Simulation summary

Crystal	Symmetry	Method	Result
MnCo2La6	P-31m	SOGGA	unit-cell volume 250.1 Å³; number of formula units Z 1
Cd6Cu11AgGe5PoTe24	P1	HSEsol	unit-cell volume (48 atoms) 1375 Å³
KScCdF6	P312	HSE	unit-cell volume 160.4 Å³; number of atoms in the cell 9; volume per atom 17.82 Å³
stannite-type SnCu2MgS4	-	TPSSh	unit-cell volume (16 atoms) 333.5 Å³
Ac2SeTeCl2	P-3m1	SevenNet-l3i5 (machine-learned potential)	unit-cell volume 183.3 Å³; number of formula units Z 1
Au6PdMg	I4/mmm	GGA-PBEsol	unit-cell volume (16 atoms) 265.5 Å³
Al4Co15	P4/mmm	GGA-PBEsol	unit-cell volume 213.0 Å³; number of formula units Z 1; volume per atom 11.21 Å³
Rh6Os3Hf7Mg2	P-3m1	GGA-PBE	unit-cell volume 304.9 Å³; number of formula units Z 1; volume per atom 16.94 Å³
CuCr5	P4/mmm	HSE	unit-cell volume 67.82 Å³; number of formula units Z 1; volume per atom 11.30 Å³
RbCaBr3	Pm-3m	M06-SX	unit-cell volume (5 atoms) 184.2 Å³; volume per atom 36.85 Å³
AuAgSb	P4/nmm	HSE	unit-cell volume 128.4 Å³; number of formula units Z 2
NbInO3	R-3	vdW-DF-cx	unit-cell volume (hexagonal axes, Z = 6) 507.3 Å³; volume per atom 16.91 Å³